Ni₃Sc₂Si (P6₃/mmc, no. 194); r2SCAN; Fermi-level DOS projected onto Sc 3d orbitals (per eV per Sc atom) 0.44; Fermi-level DOS projected onto Ni 3d orbitals (per eV per Ni atom) 0.38; Fermi-level DOS projected onto Si 3p orbitals (per eV per Si atom) 0.30
CrFe₄Ti₅ (P4/mmm, no. 123); r2SCAN; Fermi-level DOS projected onto Ti 3d orbitals (per eV per Ti atom) 0.36; Fermi-level DOS projected onto Cr 3d orbitals (per eV per Cr atom) 0.85; Fermi-level DOS projected onto Fe 3d orbitals (per eV per Fe atom) 0.19
Ag₃Ba₃Mg (C2/m, no. 12); r2SCAN; Fermi-level DOS projected onto Ba 5d orbitals (per eV per Ba atom) 0.94; Fermi-level DOS projected onto Ag 4d orbitals (per eV per Ag atom) 0.026
CsRbAgCl4 (Cmcm); r²SCAN+rVV10; Fermi-level DOS projected onto Ag 4d orbitals (per eV per Ag atom) 0.85; Fermi-level DOS projected onto Cl 3p orbitals (per eV per Cl atom) 0.43
La2Pd3AgSi4 (P-4m2); r2SCAN; Fermi-level DOS projected onto La 5d orbitals (per eV per La atom) 0.59; Fermi-level DOS projected onto La 4f orbitals (per eV per La atom) 0.083; Fermi-level DOS projected onto Pd 4d orbitals (per eV per Pd atom) 0.20; Fermi-level DOS projected onto Ag 4d orbitals (per eV per Ag atom) 0.090; Fermi-level DOS projected onto Si 3p orbitals (per eV per Si atom) 0.37
MgPdSc (Cmcm, no. 63); r2SCAN; Fermi-level DOS projected onto Sc 3d orbitals (per eV per Sc atom) 1.14; Fermi-level DOS projected onto Pd 4d orbitals (per eV per Pd atom) 0.11
La2Cu4GaSn3 (P-4m2); r2SCAN; Fermi-level DOS projected onto La 5d orbitals (per eV per La atom) 0.62; Fermi-level DOS projected onto La 4f orbitals (per eV per La atom) 0.093; Fermi-level DOS projected onto Cu 3d orbitals (per eV per Cu atom) 0.12; Fermi-level DOS projected onto Ga 4s orbitals (per eV per Ga atom) 0.074; Fermi-level DOS projected onto Ga 4p orbitals (per eV per Ga atom) 0.35; Fermi-level DOS projected onto Sn 5s orbitals (per eV per Sn atom) 0.029
FeSe₂Ta (P2₁/c, no. 14); r²SCAN+rVV10; Fermi-level DOS projected onto Fe 3d orbitals (per eV per Fe atom) 0.12; Fermi-level DOS projected onto Ta 5d orbitals (per eV per Ta atom) 0.37; Fermi-level DOS projected onto Se 4p orbitals (per eV per Se atom) 0.045
AlCuMg₂Pd₂Y₃ (Amm2, no. 38); r2SCAN; Fermi-level DOS projected onto Y 4d orbitals (per eV per Y atom) 1.01; Fermi-level DOS projected onto Pd 4d orbitals (per eV per Pd atom) 0.14; Fermi-level DOS projected onto Cu 3d orbitals (per eV per Cu atom) 0.10; Fermi-level DOS projected onto Al 3p orbitals (per eV per Al atom) 0.76
CaGaMgPt (Amm2, no. 38); r2SCAN; Fermi-level DOS projected onto Ca 3d orbitals (per eV per Ca atom) 0.33; Fermi-level DOS projected onto Pt 5d orbitals (per eV per Pt atom) 0.15; Fermi-level DOS projected onto Ga 4s orbitals (per eV per Ga atom) 0.031; Fermi-level DOS projected onto Ga 4p orbitals (per eV per Ga atom) 0.56
AlY₃ (Pmmn, no. 59); r2SCAN; Fermi-level DOS projected onto Y 4d orbitals (per eV per Y atom) 0.98; Fermi-level DOS projected onto Al 3p orbitals (per eV per Al atom) 0.38
Ge₃La₂Rh₄Zr (P4̄m2, no. 115); r2SCAN; Fermi-level DOS projected onto La 5d orbitals (per eV per La atom) 0.52; Fermi-level DOS projected onto La 4f orbitals (per eV per La atom) 0.075; Fermi-level DOS projected onto Zr 4d orbitals (per eV per Zr atom) 0.67; Fermi-level DOS projected onto Rh 4d orbitals (per eV per Rh atom) 0.31; Fermi-level DOS projected onto Ge 4s orbitals (per eV per Ge atom) 0.028; Fermi-level DOS projected onto Ge 4p orbitals (per eV per Ge atom) 0.30
AlCaGa₂Pd (Imm2, no. 44); r2SCAN; Fermi-level DOS projected onto Ca 3d orbitals (per eV per Ca atom) 0.32; Fermi-level DOS projected onto Pd 4d orbitals (per eV per Pd atom) 0.19; Fermi-level DOS projected onto Ga 4s orbitals (per eV per Ga atom) 0.042; Fermi-level DOS projected onto Ga 4p orbitals (per eV per Ga atom) 0.38; Fermi-level DOS projected onto Al 3p orbitals (per eV per Al atom) 0.31
orthorhombic tungsten telluride; r²SCAN+rVV10; Fermi-level DOS projected onto W 5d orbitals (per eV per W atom) 0.16; Fermi-level DOS projected onto Te 5s orbitals (per eV per Te atom) 0.001; Fermi-level DOS projected onto Te 5p orbitals (per eV per Te atom) 0.11
CaAu4Zn9 (I4/mcm); r2SCAN; Fermi-level DOS projected onto Ca 3d orbitals (per eV per Ca atom) 0.52; Fermi-level DOS projected onto Au 5d orbitals (per eV per Au atom) 0.062; Fermi-level DOS projected onto Zn 3d orbitals (per eV per Zn atom) 0.006
Ga₅Ru₂Sr (Immm, no. 71); r2SCAN; Fermi-level DOS projected onto Sr 4d orbitals (per eV per Sr atom) 0.36; Fermi-level DOS projected onto Ru 4d orbitals (per eV per Ru atom) 0.85; Fermi-level DOS projected onto Ga 4s orbitals (per eV per Ga atom) 0.034; Fermi-level DOS projected onto Ga 4p orbitals (per eV per Ga atom) 0.30